Calculated properties

| formula | space group | case | functional | theoretical bandgap energy [eV] |
|---|---|---|---|---|
| Pb2TiHfO6 | P4mm | - | HSE06 | 2.94 |
| InCrSe$_3$ | P2$_1$/m, No. 11 | - | HSE06 | 0.98 |
| Zn$_3$Ru$_8$Te$_{19}$ | Pmn2$_1$, No. 31 | - | HSE06 | 1.13 |
| LaCuTe | P-6m2 | on the lattice of LaPdTe | HSE06 | 0.00 |
| Sr$_8$AgSn$_2$ | C2/m, No. 12 | - | r2SCAN | 0.00 |
| AlGa2P2Sb | Cm | - | TPSSh | 1.40 |
| Cd$_2$PCl | I$\bar{4}$2d, No. 122 | - | HSE06 | 1.95 |
| manganese niobate (MnNb$_2$O$_6$) | C2/m, No. 12 | - | HSE06 | 3.77 |
| LiCaCoF$_6$ | C2/c, No. 15 | - | HSE06 | 4.09 |
| SrPtGeO6 | P-31c | - | HSE06 | 0.45 |
| Ta$_2$MoO$_8$ | Cmm2, No. 35 | +2.4% equibiaxial strain in (100), other strain components zero | PBE0@PBE | 3.53 |
| TlCaCdBr$_5$ | C2/c, No. 15 | - | r²SCAN+rVV10 | 3.92 |
| Cs2OsCl4F2 | I4/mmm | - | HSE06 | 2.10 |
| thortveitite-type calcium pyroarsenate | - | - | HSE06 | 5.69 |
| AgCuZnSiTe4 | I-4 | - | HSE06+D3 | 1.13 |
| Ba(SeH)I | C2/m, No. 12 | - | HSE06 | 4.28 |
| CaAg$_2$S$_2$ | P$\bar{3}$m1, No. 164 | (11$\bar{2}$0) slab, 10.3 Å thick | WC | 0.86 |
| Cd$_2$In$_2$O$_5$ | R3m, No. 160 | - | DSH | 2.35 |
| La2Cu4Ga3Al | P-4m2 | - | r2SCAN | 0.00 |
| Na2CeYS4 | P2/m | - | HSE06 | 2.79 |
| LaAu10Bi | Pmmm | - | r2SCAN | 0.00 |
| Bi2WO6 | Pca21 | - | r2SCAN | 2.53 |
| Pb$_4$ZnS$_3$Se$_2$ | I4mm, No. 107 | - | HSE06 | 0.93 |
| LaCuO$_3$ | R$\bar{3}$c, No. 167 | - | MN12-SX | 0.00 |